Calculated properties

Compound	Space group	Case	Functional	Remark	Result
zircon-type ZrSiO₄	-	P_Si–P_Si center	HSE	-	E(0/2+) - E_VBM 5.36 eV; E_CBM - E(0/2+) 1.09 eV; E(2−/0) - E_VBM 5.82 eV; E_CBM - E(2−/0) 0.64 eV
Mg₂GeO₄	Imma	Al_Ge center	r2SCAN with HSE06 band edges	further charges may be stable	acceptor ionization energy (1−/0) 1.80 eV; E_CBM - E(1−/0) 3.13 eV
rubidium silver sulfide (Rb₂Ag₄S₃)	C2/m	Cl_S center, lattice site 4i, frac. coords [0.36, 0, 0.46]	DD-RSH-CAM	-	E(0/1+) - E_VBM 1.37 eV; donor ionization energy (0/1+) 0.02 eV
monoclinic ZrO₂	P2₁/c	N_O–Ge_Zr center	HSE	-	E(3−/1−) - E_VBM 4.21 eV; E_CBM - E(3−/1−) 1.00 eV
grossite (Al₄CaO₇)	-	Alᵢ center	HSE	-	E(1+/3+) - E_VBM 4.13 eV; E_CBM - E(1+/3+) 1.70 eV
Ge2SiS4	P21/c	S on Si's site	HSE	-	E(0/2+) - E_VBM 0.94 eV; E_CBM - E(0/2+) 2.11 eV; acceptor ionization energy (1−/0) 1.46 eV; E_CBM - E(1−/0) 1.59 eV; E(2−/1−) - E_VBM 1.50 eV; E_CBM - E(2−/1−) 1.55 eV
CuSCN	P6₃mc	O_N center	r2SCAN with HSE06 band edges	-	acceptor ionization energy (1−/0) 1.55 eV; E_CBM - E(1−/0) 1.65 eV
ordered CdTe₀.₇₅Se₀.₂₅	P-43m	Hᵢ center	HSE	-	E(0/1+) - E_VBM 1.43 eV; donor ionization energy (0/1+) 0.01 eV
potassium silver sulfide (K₂Ag₄S₃)	C2/m	Cl_S center, lattice site 4i, frac. coords [0.35, 0, 0.46]	HSE	-	E(0/1+) - E_VBM 0.86 eV; donor ionization energy (0/1+) 0.02 eV
scandium tungsten oxide (Sc₂WO₆)	P4₂/mnm	Va_W center	r2SCAN with HSE06 band edges	-	E(2−/1−) - E_VBM 1.49 eV; E_CBM - E(2−/1−) 2.44 eV; E(4−/2−) - E_VBM 1.72 eV; E_CBM - E(4−/2−) 2.21 eV; E(6−/4−) - E_VBM 2.66 eV; E_CBM - E(6−/4−) 1.27 eV
Li₄GeO₄	Cmcm	Va_Ge center	r2SCAN with HSE06 band edges	further charges may be stable	E(2+/3+) - E_VBM 0.08 eV; E_CBM - E(2+/3+) 6.11 eV; E(1+/2+) - E_VBM 1.64 eV; E_CBM - E(1+/2+) 4.55 eV; E(0/1+) - E_VBM 1.81 eV; donor ionization energy (0/1+) 4.38 eV
lithium praseodymium oxide (LiPrO₂)	P2₁/c	N_O center, 4e site (0.41, 0.24, 0.98)	HSE	4f levels left out	E(2+/3+) - E_VBM 0.77 eV; E_CBM - E(2+/3+) 4.19 eV; E(0/2+) - E_VBM 1.42 eV; E_CBM - E(0/2+) 3.54 eV; acceptor ionization energy (1−/0) 1.87 eV; E_CBM - E(1−/0) 3.09 eV